HSE06 gives holes in Ba2SmNbO6 in Fm-3m a highest power factor over relaxation time (300 K) of 34 ×10¹⁰ W/(m K² s), a highest power factor over relaxation time (600 K) of 65 ×10¹⁰ W/(m K² s) and a highest power factor over relaxation time (900 K) of 89 ×10¹⁰ W/(m K² s).

HSE06 gives holes in NaTbSe$_2$ in R-3m, #166 a highest power factor over relaxation time (300 K) of 15 ×10¹⁰ W/(m K² s), a highest power factor over relaxation time (600 K) of 40 ×10¹⁰ W/(m K² s) and a highest power factor over relaxation time (900 K) of 62 ×10¹⁰ W/(m K² s).

r2SCAN + SOC predicts that electrons in AgAlSnS4 in Imma (remark: The undoped crystal's own electrons and holes change the coefficient by 10 μV/K or more up to 10¹⁸ per cm³ at 900 K, and the second set's often at heavier doping and lower temperature too. Those values hang on the gap, and on giving electrons and holes the same relaxation time. r2SCAN usually makes a gap too narrow. HSE06 gives these bands a gap of 1.41 eV) has a highest power factor over relaxation time (with a coefficient of at least 100 microvolt per K, 300 K) of 1.9 ×10¹⁰ W/(m K² s), a highest power factor over relaxation time (with a coefficient of at least 100 microvolt per K, 600 K) of 5.1 ×10¹⁰ W/(m K² s) and a highest power factor over relaxation time (with a coefficient of at least 100 microvolt per K, 900 K) of 28 ×10¹⁰ W/(m K² s).

HSE06 + SOC gives holes in X2-Sc$_2$SiO$_5$ in C2/c, #15 a highest power factor over relaxation time (300 K) of 13 ×10¹⁰ W/(m K² s), a highest power factor over relaxation time (600 K) of 14 ×10¹⁰ W/(m K² s) and a highest power factor over relaxation time (900 K) of 15 ×10¹⁰ W/(m K² s).

HSE06 + SOC gives electron carriers in Bi$_2$Cu$_2$O$_2$SeS in P4mm, #99 a highest power factor over relaxation time (with a coefficient of at least 100 microvolt per K, 300 K) of 3.3 ×10¹⁰ W/(m K² s), a highest power factor over relaxation time (with a coefficient of at least 100 microvolt per K, 600 K) of 14 ×10¹⁰ W/(m K² s) and a highest power factor over relaxation time (with a coefficient of at least 100 microvolt per K, 900 K) of 46 ×10¹⁰ W/(m K² s).

HSE06 + SOC predicts that holes in BaCuScS$_3$ in Cmcm, #63 has a highest power factor over relaxation time (with a coefficient of at least 100 microvolt per K, 300 K) of 6.2 ×10¹⁰ W/(m K² s).

r2SCAN + SOC gives holes in Sr$_3$GaN$_3$ in P6$_3$/m, #176 (remark: The undoped crystal's own electrons and holes change the coefficient by 10 μV/K or more up to 10¹⁹ per cm³ at 900 K, and the second set's often at heavier doping and lower temperature too. Those values, of which some even have their sign reversed, hang on the gap, and on giving electrons and holes the same relaxation time. r2SCAN usually makes a gap too narrow. HSE06 gives these bands a gap of 1.43 eV) a highest power factor over relaxation time (300 K) of 23 ×10¹⁰ W/(m K² s), a highest power factor over relaxation time (600 K) of 38 ×10¹⁰ W/(m K² s) and a highest power factor over relaxation time (900 K) of 48 ×10¹⁰ W/(m K² s).

r2SCAN + SOC predicts that holes in B1 ErAs (remark: The undoped crystal's own electrons and holes change the coefficient by 10 μV/K or more up to 10²⁰ per cm³ at 300 K, up to 10²¹ at 600 K and up to 10²¹ at 900 K, and the second set's often at heavier doping and lower temperature too. Those values, of which some even have their sign reversed, hang on the overlap, and on giving electrons and holes the same relaxation time. r2SCAN can close a real gap. In the DFT code and without spin-orbit coupling, HSE06 gives these bands no gap) has a highest power factor over relaxation time (300 K) of 0.86 ×10¹⁰ W/(m K² s), a highest power factor over relaxation time (600 K) of 3.2 ×10¹⁰ W/(m K² s) and a highest power factor over relaxation time (900 K) of 6.2 ×10¹⁰ W/(m K² s).

HSE06 + SOC gives electron carriers in ordered Sn$_{0.5}$Ge$_{0.5}$S in Pmc2$_1$, #26 a highest power factor over relaxation time (with a coefficient of at least 100 microvolt per K, 600 K) of 22 ×10¹⁰ W/(m K² s).

r2SCAN + SOC gives electron carriers in BiTaO$_4$ in I4$_1$/a, #88 a highest power factor over relaxation time (300 K) of 21 ×10¹⁰ W/(m K² s), a highest power factor over relaxation time (600 K) of 33 ×10¹⁰ W/(m K² s) and a highest power factor over relaxation time (900 K) of 38 ×10¹⁰ W/(m K² s).

r2SCAN + SOC predicts that holes in ordered Mg$_2$Sn$_{0.5}$Ge$_{0.5}$ in R-3m, #166 (remark: The undoped crystal's own electrons and holes change the coefficient by 10 μV/K or more up to 10¹⁹ per cm³ at 300 K, up to 10¹⁹ at 600 K and up to 10²⁰ at 900 K, and the second set's often at heavier doping and lower temperature too. Those values, of which some even have their sign reversed, hang on the gap, and on giving electrons and holes the same relaxation time. r2SCAN usually makes a gap too narrow. HSE06 gives these bands a gap of 0.13 eV) has a highest power factor over relaxation time (with a coefficient of at least 100 microvolt per K, 300 K) of 5.0 ×10¹⁰ W/(m K² s), a highest power factor over relaxation time (with a coefficient of at least 100 microvolt per K, 600 K) of 23 ×10¹⁰ W/(m K² s) and a highest power factor over relaxation time (with a coefficient of at least 100 microvolt per K, 900 K) of 46 ×10¹⁰ W/(m K² s).

HSE06 + SOC gives electron carriers in LiP in P2$_1$/c, #14 a highest power factor over relaxation time (with a coefficient of at least 100 microvolt per K, 300 K) of 3.9 ×10¹⁰ W/(m K² s) and a highest power factor over relaxation time (with a coefficient of at least 100 microvolt per K, 600 K) of 21 ×10¹⁰ W/(m K² s).